Computed values

hybrid DFT (HSE06) predicts that RbAu(SeO4)2 (C2/m) has an electronic permittivity of 3.11, a refractive index of 1.76, a birefringence of 0.375, a reflectance below the gap of 0.076 and an electronic polarisability of 18.7 Å³ per formula unit. DFT (r2SCAN) gives In2GeS4 (C2/m) (remark: has imaginary modes) an electronic permittivity of 10.2, a refractive index of 3.19, a birefringence of 0.407, a reflectance below the gap of 0.273, an electronic polarisability of 28.2 Å³ per formula unit and a highest polar longitudinal frequency of 309 cm-1. DFT (r2SCAN) predicts that TlSn2(PO4)3 (R-3c) (remark: has imaginary modes) has an electronic permittivity of 2.93, a refractive index of 1.71, a birefringence of 0.042, a reflectance below the gap of 0.069, an electronic polarisability of 23.5 Å³ per formula unit and a highest polar longitudinal frequency of 1218 cm-1. hybrid DFT (HSE06) gives strontium iron niobate (Sr2FeNbO6) (P2_1/c) an electronic permittivity of 4.76, a refractive index of 2.18, a birefringence of 0.009, a reflectance below the gap of 0.138 and an electronic polarisability of 16.6 Å³ per formula unit. DFT (r2SCAN) predicts that caesium permanganate (CsMnO4) (Pnma) has an electronic permittivity of 2.74, an ionic permittivity of 2.97, a refractive index of 1.66, a birefringence of 0.016, a reflectance below the gap of 0.061 and an electronic polarisability of 10.1 Å³ per formula unit. hybrid DFT (HSE06) gives Ca2Bi2O7 (Imma) an electronic permittivity of 4.40, a refractive index of 2.10, a birefringence of 0.062, a reflectance below the gap of 0.125 and an electronic polarisability of 19.7 Å³ per formula unit. hybrid DFT (HSE06) predicts that yttrium oxide nitrate hydroxide (Y4O(NO3)(OH)9) (P2_1) has an electronic permittivity of 2.81, a refractive index of 1.68, a birefringence of 0.054, a reflectance below the gap of 0.064 and an electronic polarisability of 24.5 Å³ per formula unit. hybrid DFT (HSE06) predicts that Tl2V8O21 (C2/m) has an electronic permittivity of 5.07, a refractive index of 2.25, a birefringence of 0.339, a reflectance below the gap of 0.148 and an electronic polarisability of 55.8 Å³ per formula unit.